{"formula": "RhZr4Si", "sg": "No. 97", "xc": "r²SCAN", "formation energy from the elements [eV per atom]": -0.7}
{"formula": "Al5Ag3La2", "sg": "No. 72", "xc": "r²SCAN", "formation energy from the elements [eV per atom]": -0.4}
{"formula": "AlZn2V5", "sg": "No. 139", "xc": "BEEF-vdW", "formation energy from the elements [eV per atom]": -0.1}
{"formula": "Cd2Ge2AsP3", "sg": "No. 5", "xc": "PBEsol", "formation energy from the elements [eV per atom]": -0.1}
{"formula": "W2VCsS6", "sg": "No. 189", "xc": "r2SCAN+rVV10", "formation energy from the elements [eV per atom]": -1.1}
{"formula": "AlCr4V", "sg": "No. 216", "xc": "r²SCAN", "formation energy from the elements [eV per atom]": 0.1}
{"formula": "Ag3Nb", "sg": "No. 129", "xc": "HSE06", "formation energy from the elements [eV per atom]": 0.2}
{"formula": "AgScTe2", "sg": "P-3m1", "xc": "r2SCAN+rVV10", "formation energy from the elements [eV per atom]": -0.9}
{"formula": "Ge2Te3", "sg": "No. 148", "xc": "r2SCAN+D4", "formation energy from the elements [eV per atom]": 0.0}
{"formula": "TiIn3", "sg": "I4/mmm", "xc": "LDA", "formation energy from the elements [eV per atom]": -0.1}
{"formula": "Co3NbS4", "sg": "No. 215", "xc": "PBEsol", "remark": "not the ground state; doubtful: the run may have ended in a false, metastable or unconverged electronic or spin state", "formation energy from the elements [eV per atom]": -0.5}
{"formula": "monoclinic FePO4", "xc": "r2SCAN+U", "formation energy from the elements [eV per atom]": -2.2, "expt.": "FePO4 (phase not stated): formation enthalpy = -1297.5 kJ/mol (298 K)"}